Calculated properties

Q: What does r²SCAN give for LiTlF4 (space group I41/a)?
A: The unit-cell volume (24 atoms) is 282.5 Å³.

Task: estimate the r²SCAN result for Ca2RhCuH6 (space group Fm-3m, #225).
Answer: conventional cell volume (Z = 4) 381.2 Å³

Task: estimate the vdW-DF2 result for BaHgO2 (space group P63/mmc, #194).
Answer: conventional cell volume (8 atoms) 204.9 Å³

Q: What does PBEsol give for VWN2 (space group Pmm2)?
A: The unit-cell volume (Z = 1) is 37.10 Å³.

Q: What does MACE-MPA-0 (machine-learned potential) give for Ti3InO (space group Cmcm)?
A: The volume of the conventional unit cell (20 atoms) is 296.4 Å³.

Q: What does r2SCAN+U give for Cr2(PO4)Br (space group P21/c)?
A: The unit cell volume (32 atoms) is 464.0 Å³ and the volume per atom is 14.50 Å³.

Task: estimate the PBEsol result for Mg2LaSbO6 (space group R-3).
Answer: unit cell volume (hexagonal axes) 386.8 Å³ and number of atoms in the cell 30

Q: What does PET-MAD-S 1.6 (machine-learned potential) give for Ga3NPSb (space group Imm2, #44)?
A: The unit-cell volume is 231.3 Å³, the number of atoms in the cell is 12 and the volume per atom is 19.27 Å³.

Task: estimate the r²SCAN result for MgCr2Pt9 (space group Cmmm, #65).
Answer: cell volume 357.6 Å³, number of atoms in the cell 24 and volume per atom 14.90 Å³

Q: What does HSE06 give for Mo7Co (space group Im-3m, #229)?
A: The unit cell volume (16 atoms) is 240.9 Å³.

Task: estimate the LAK result for ordered Ta0.25Nb0.75N (space group Pmm2, #25).
Answer: unit cell volume (8 atoms) 89.17 Å³

Task: estimate the SevenNet-0 (machine-learned potential) result for Ba2TiPbO6 (space group P4/mmm, #123).
Answer: cell volume (10 atoms) 147.6 Å³

Task: estimate the r2SCAN+U result for Na2PbNiO4 (space group C2/c, #15).
Answer: unit cell volume 377.3 Å³, number of formula units Z 4 and volume per atom 11.79 Å³

Task: estimate the SevenNet-l3i5 (machine-learned potential) result for MoRh (space group P4/mmm, #123).
Answer: cell volume V (Z = 1) 29.93 Å³

Q: What does r2SCAN+rVV10 give for Fr2CaBr2Cl2 (space group I4/mmm, #139)?
A: The unit cell volume is 528.8 Å³ and the number of atoms in the cell is 14.

Task: estimate the r²SCAN result for RbEuPO4 (space group Pnma, #62).
Answer: cell volume 410.8 Å³, number of formula units Z 4 and volume per atom 14.67 Å³